Calculated properties

r2SCAN meta-GGA predicts that the cesium sodium sulfide CsNaS (No. 129) has a total spin moment of 0.00 μB/formula unit.
DFT (PBEsol) predicts that Lu5YNiCu3 intermetallic (No. 99) has a magnetic moment per formula unit of 0.00 μB.
r2SCAN+rVV10 gives K2La5In2Te6 (R-3m) a magnetic moment of 0.00 μB per formula unit.
DFT (PBEsol) gives L12 Fe3Ni a total spin moment per formula unit of 6.36 μB.
HSE06 hybrid DFT gives VTlF2 (R-3m) (remark: other calculations of this phase find no net moment) a total magnetic moment of 3.00 μB per formula unit.
MS-PBEl predicts that CrRh6Pt intermetallic (No. 123) has a total spin moment per formula unit of 0.94 μB.
r2SCAN+rVV10 predicts that EuF2 (Fm-3m) has a net magnetic moment of 7.00 μB/formula unit.
r2SCAN meta-GGA predicts that Ca2RhIrZn (Imm2) has a net magnetisation per formula unit of 0.56 Bohr magnetons.
r2SCAN+rVV10 predicts that the lithium calcium scandium nitride LiCaScN2 (No. 156) has a total magnetic moment of 0.00 μB per formula unit.
r2SCAN meta-GGA gives Ti2Ga3Al intermetallic (No. 119) a net magnetic moment of 0.00 μB/formula unit.
r2SCAN+rVV10 gives the strontium bismuth oxide Sr2Bi2O5 (No. 62) a net magnetisation per formula unit of 0.00 Bohr magnetons.
r2SCAN meta-GGA predicts that the sodium nickel sulfide NaNi2S2 (No. 164) (remark: the magnetic order is undecided) has a net magnetic moment of 0.00 μB/formula unit.
DFT (PBEsol) gives the cobalt silver carbide Co3AgC (No. 221) (remark: another spin order may be lower) a magnetic moment per formula unit of 2.23 μB.
r2SCAN+rVV10 gives Ge4AsTe5 (Immm) a net moment per formula unit of 0.00 μB.
HSE06 hybrid DFT predicts that NpP (neptunium monophosphide) (No. 221) (remark: another spin order may be lower) has a total magnetic moment per formula unit of 3.96 μB.
r2SCAN meta-GGA gives o-zirconium ruthenium phosphide a magnetic moment of 0.00 μB/formula unit.
r2SCAN meta-GGA predicts that YNbN2 (R3m) has a magnetic moment of 0.00 μB/formula unit.
DFT-LDA gives the rubidium copper aluminum nitride RbCuAlN2 (No. 115) a magnetic moment of 0.19 μB/formula unit.
r2SCAN+rVV10 gives the indium aluminum oxide InAlO3 (No. 161) a net magnetic moment of 0.00 μB per formula unit.
r2SCAN+rVV10 predicts that KCuHg(CN)3 (No. 12) has a total magnetic moment per formula unit of 0.00 μB.
r2SCAN meta-GGA gives Pd3Au4 (C2/m) a total magnetic moment of 0.00 μB/formula unit.
r2SCAN+rVV10 predicts that the hafnium selenide HfSe (No. 187) has a magnetic moment of 0.00 μB/formula unit.
r2SCAN+D4 gives P4Se3 (Pnma) a magnetic moment of 0.00 μB/formula unit.
rVV10 predicts that the bismuth chromium bromide BiCrBr6 (No. 5) has a total magnetic moment of 3.00 μB per formula unit.